Computed values

ZrV2Se4 [Cm] | r2SCAN and PBEsol+U | C46: 8.4 GPa
Ca3ZnIn [Cmcm] | DFT-r2SCAN | C11: 63.7 GPa | C12: 22.2 GPa | C13: 6.8 GPa | C22: 40.0 GPa | C23: 21.1 GPa | C33: 61.1 GPa
Y4Mg3Ru2 [P2/m] | DFT-r2SCAN | C44: 35.3 GPa | C55: 25.5 GPa | C66: 31.7 GPa | C15: 2.0 GPa | C25: 3.3 GPa | C35: 0.1 GPa
MnPt9Zn2 [P4/mmm] | DFT-r2SCAN | C11: 308 GPa | C12: 192 GPa | C13: 196 GPa | C33: 305 GPa | C44: 102 GPa | C66: 102 GPa
TiFe2B4 [Immm] | DFT-r2SCAN | C44: 188 GPa | C55: 190 GPa | C66: 197 GPa
BaMn2AsN2 [P-1] | DFT-r2SCAN | C24: 6.4 GPa | C25: 8.4 GPa | C26: 16.8 GPa | C34: -0.2 GPa | C35: 5.7 GPa | C36: 4.6 GPa
Rh2HfSn [Fm-3m] | DFT-r2SCAN (remark: elastically unstable) | C11: 175 GPa | C12: 207 GPa | C44: 76.5 GPa
MnNi4 [I4/m] | DFT-r2SCAN | C16: -35.9 GPa
W2NiIr [Pmm2] | DFT-r2SCAN | C44: 151 GPa | C55: 89.9 GPa | C66: 135 GPa
La4IrPtAg2 [P2/m] | DFT-r2SCAN | C44: 26.7 GPa | C55: 26.5 GPa | C66: 22.6 GPa | C15: -10.5 GPa | C25: 10.4 GPa | C35: -0.3 GPa
BiAuCl6 [P-1] | r2SCAN+rVV10 | C11: 19.3 GPa | C12: 19.8 GPa | C13: 7.6 GPa | C22: 64.0 GPa | C23: 14.6 GPa | C33: 35.6 GPa
Ta3Mo [Immm] | DFT-r2SCAN | C11: 327 GPa | C12: 169 GPa | C13: 156 GPa | C22: 306 GPa | C23: 172 GPa | C33: 336 GPa
CaY5Rh6 [Immm] | DFT-r2SCAN | C44: 38.0 GPa | C55: 40.8 GPa | C66: 37.4 GPa
Co3FeO8 [Cc] | r2SCAN+U | C44: 47.6 GPa | C55: 59.1 GPa | C66: 96.1 GPa | C15: 1.6 GPa | C25: -7.6 GPa | C35: -3.5 GPa
BaMg2GaGe [I4mm] | DFT-r2SCAN | C11: 88.2 GPa | C12: 25.5 GPa | C13: 26.3 GPa | C33: 76.5 GPa | C44: 47.2 GPa | C66: 35.5 GPa
Hf3Ga2Sb [Pbcm] | DFT-r2SCAN | C44: 80.5 GPa | C55: 53.8 GPa | C66: 76.8 GPa